First-principles data

Formula & Symmetry & Case & Functional & Remark & Result \\
\hline
HoTl (110)/ZnAl$_2$Se$_4$ (100) & - & - & r2SCAN+rVV10 & this method failed a lab check: work of separation & interface separation energy 1.19 J/m^2 \\
MgSnB$_2$O$_6$ & No. 148 & Be$_{B}$, in the growth limit that most favours this defect & r2SCAN with HSE06 band edges & - & formation energy ΔE$_f$ with the Fermi level at the center of the bandgap 1.20 eV \\
K2InGaO4 & I-4 & - & r2SCAN & - & crystallographic density D$_x$ 4.12 g/cm3; crystal binding energy relative to isolated atoms 4.14 eV atom⁻¹ \\
BaHg4 & I4/mmm & - & r2SCAN & - & L* (CIELAB colour) 84; CIELAB a* 0.00; CIE 1976 b* coordinate 4; chroma (C*$_{ab}$) 4 \\
MoVB$_2$ & No. 38 & - & TM & - & E$_{form}$ -0.78 eV atom⁻¹ \\
CoTaO4 & C2/m & - & r2SCAN+U & - & average Co Bader charge 1.59 e; average Ta Bader charge 2.98 e; average O Bader charge -1.14 e \\
PtLi$_4$GeO$_6$ & No. 5 & - & r2SCAN & - & nearest-neighbour Ge–O distance 1.91 Å; nearest-neighbour Pt–O distance 2.02 Å; nearest-neighbour Li–O distance 2.05 Å \\
Sc3Pd3In2Sn & Amm2 & - & r2SCAN & - & N(E$_F$) including spin-orbit coupling 0.45 per eV per atom \\
CsRuBr6 & F-43m & - & r2SCAN+rVV10 & - & E_above_hull 53 meV atom⁻¹; crystal binding energy relative to isolated atoms 2.78 eV atom⁻¹; crystallographic density D$_x$ 4.20 g/cm3 \\
3R-tantalum disulphide & No. 160 & ε_[0001] = -2%, uniaxial & LAK & - & density of electronic states g(E) within roughly 0.2 eV on either side of the Fermi level 0.729 states/eV per atom; average v$_F$ 2.740 10⁵ m/s \\
RuMgLa$_4$ & No. 216 & - & r2SCAN & - & average volume per atom 30.6 Å^3/atom \\
SnIrRhSc & No. 119 & - & r2SCAN & metallic, and in good metals electrons carry most of the heat & B/G 2.03; speed of sound (longitudinal) 5.18 km s⁻¹; transverse elastic wave velocity v$_t$ 2.82 km s⁻¹; mean sound speed 3.15 km s⁻¹; Debye temperature 369 K; minimum lattice contribution to the thermal conductivity 0.93 W/(m K) \\
Sc$_2$PS & No. 166 & - & r2SCAN & - & magnetic moment per atom 0.00 Bohr magnetons per atom \\
dilanthanum triselenide & No. 167 & - & PBEsol & - & G$_{Hill}$ 12.99 GPa; Hill Young's modulus E$_H$ 35.91 GPa; elastic stiffness coefficient c$_{11}$ 80.53 GPa; elastic stiffness coefficient c$_{12}$ 56.76 GPa; elastic stiffness coefficient c$_{13}$ 39.72 GPa \\
SnCaCs$_2$F$_6$ & No. 225 & 119Sn Mössbauer parameters & r2SCAN & - & isomer shift at Sn nuclei (CaSnO$_3$ or SnO$_2$ standard) 4.53 mm/s; Mössbauer quadrupole splitting of tin 0.00 mm/s \\
Ti3RhCo8 & P2/m & - & r2SCAN+rVV10 & doubtful & density of electronic states g(E) within roughly 0.4 eV on either side of the Fermi level 0.704 states/eV per atom; spin polarisation near the Fermi level -86.28 %; largest local spin magnetic moment μ$_{spin}$ 1.559 μ_B \\
Al$_5$Ir$_3$Pt$_2$ & No. 123 & - & MACE-MPA-0 (machine-learned potential) & - & average volume per atom 14.1 Å^3/atom \\
C$_{15}$H$_{12}$Cl$_2$O$_2$ & No. 2 & - & r2SCAN+rVV10 & - & average C Bader charge 0.11 e; average H Bader charge 0.11 e; average O Bader charge -1.24 e; average Cl Bader charge -0.26 e \\
Sn$_2$Na$_6$S$_7$ & No. 15 & - & r2SCAN & - & Sn 5s orbital occupancy per atom 1.1; band center ε_5s − E$_{VBM}$ of occupied Sn states -7.81 eV; Sn 5p orbital occupancy per atom 2.0; S 3p orbital occupancy per atom 5.0; band center ε_3p − E$_{VBM}$ of occupied S states -1.27 eV \\
ZrTi2N3 & I4/mmm & -0.75% uniaxial strain along [110] & MVS & - & density of electronic states g(E) within roughly 0.2 eV on either side of the Fermi level 0.374 states/eV per atom \\
Ga$_3$AsSe$_3$ & No. 8 & - & r2SCAN+SOC & The undoped crystal's own electrons and holes change the coefficient by 10 μV/K or more up to 10¹⁸ per cm³ at 900 K, and the second set's often at heavier doping and lower temperature too. Those values hang on the gap, and on giving electrons and holes the same relaxation time. r2SCAN usually makes a gap too narrow. HSE06 gives these bands a gap of 1.31 eV & S$_{undoped}$(600 K) -444 uV/K; S$_{undoped}$(900 K) -311 uV/K \\
YbLiRb$_2$Cl$_6$ & No. 225 & - & r2SCAN+rVV10 & - & abs(m$_{spin}$) on Yb (SOC) 0.81 μ_B \\
Nb2NiRuSn2 & I-42d & Ru vacancy, in the growth that favours it most & r2SCAN with HSE06 band edges & - & formation energy at the VBM for charge state +2 0.90 eV; formation energy at the VBM for charge state +1 1.44 eV; formation energy at the VBM for charge state 0 2.00 eV \\
PdHgTl$_2$F$_6$ & No. 225 & - & r2SCAN & - & average volume per atom 17.2 Å^3/atom \\